First-principles data

At the r²SCAN+rVV10 level, AsGaInP [R3m, #160] shows a bulk over shear modulus of 1.83, a longitudinal sound speed of 4.92 km/s, a transverse sound speed of 2.77 km/s, a mean sound speed of 3.08 km/s, a Debye temperature of 318 K and a minimum lattice thermal conductivity of 0.70 W/(m K).
According to r²SCAN, Ag₅F₁₂Rh₂ [C2/m, #12] has a bulk over shear modulus of 4.89, a longitudinal sound speed of 3.58 km/s, a transverse sound speed of 1.44 km/s, a mean sound speed of 1.63 km/s, a Debye temperature of 198 K and a minimum lattice thermal conductivity of 0.60 W/(m K).
According to r²SCAN+rVV10, Ba3SrS4 [Cmmm] has a bulk over shear modulus of 1.70, a longitudinal sound speed of 4.54 km/s, a transverse sound speed of 2.61 km/s, a mean sound speed of 2.89 km/s, a Debye temperature of 274 K and a minimum lattice thermal conductivity of 0.55 W/(m K).
According to r²SCAN, half-Heusler PtSbSc has a bulk over shear modulus of 2.06, a longitudinal sound speed of 4.67 km/s, a transverse sound speed of 2.54 km/s, a mean sound speed of 2.83 km/s, a Debye temperature of 304 K and a minimum lattice thermal conductivity of 0.70 W/(m K).
At the r²SCAN level, Ga₃In₈Sr₃ [Immm, #71] (remark: metallic, and in good metals electrons carry most of the heat) shows a bulk over shear modulus of 2.37, a longitudinal sound speed of 3.26 km/s, a transverse sound speed of 1.69 km/s, a mean sound speed of 1.89 km/s, a Debye temperature of 189 K and a minimum lattice thermal conductivity of 0.41 W/(m K).
At the r²SCAN level, KV3O6(SeO3)2 [P63] shows a bulk over shear modulus of 1.59, a longitudinal sound speed of 4.06 km/s, a transverse sound speed of 2.38 km/s, a mean sound speed of 2.63 km/s, a Debye temperature of 325 K and a minimum lattice thermal conductivity of 0.84 W/(m K).
According to r²SCAN, Ti2CrCoIr2Ga2 [P-4m2] (remark: metallic, and in good metals electrons carry most of the heat) has a bulk over shear modulus of 2.00, a longitudinal sound speed of 5.42 km/s, a transverse sound speed of 2.97 km/s, a mean sound speed of 3.31 km/s, a Debye temperature of 410 K and a minimum lattice thermal conductivity of 1.1 W/(m K).
At the r²SCAN+rVV10 level, As₅AuSr₈ [I4̄, #82] shows a bulk over shear modulus of 1.61, a longitudinal sound speed of 3.79 km/s, a transverse sound speed of 2.21 km/s, a mean sound speed of 2.45 km/s, a Debye temperature of 235 K and a minimum lattice thermal conductivity of 0.47 W/(m K).
At the r²SCAN level, EuPd [Cmcm] (remark: metallic, and in good metals electrons carry most of the heat) shows a bulk over shear modulus of 2.35, a longitudinal sound speed of 3.16 km/s, a transverse sound speed of 1.64 km/s, a mean sound speed of 1.84 km/s, a Debye temperature of 188 K and a minimum lattice thermal conductivity of 0.42 W/(m K).
According to r²SCAN+U, Mn₃O₁₂P₃Pb [Imma, #74] has a bulk over shear modulus of 2.27, a longitudinal sound speed of 6.11 km/s, a transverse sound speed of 3.22 km/s, a mean sound speed of 3.60 km/s, a Debye temperature of 461 K and a minimum lattice thermal conductivity of 1.3 W/(m K).
At the r²SCAN level, Ag₂In₃PtY₃ [P6̄2m, #189] (remark: metallic, and in good metals electrons carry most of the heat) shows a bulk over shear modulus of 2.23, a longitudinal sound speed of 4.09 km/s, a transverse sound speed of 2.17 km/s, a mean sound speed of 2.42 km/s, a Debye temperature of 254 K and a minimum lattice thermal conductivity of 0.58 W/(m K).
At the r²SCAN level, RhPdSn [P63/mmc] (remark: metallic, and in good metals electrons carry most of the heat) shows a bulk over shear modulus of 5.24, a longitudinal sound speed of 4.44 km/s, a transverse sound speed of 1.73 km/s, a mean sound speed of 1.96 km/s, a Debye temperature of 231 K and a minimum lattice thermal conductivity of 0.69 W/(m K).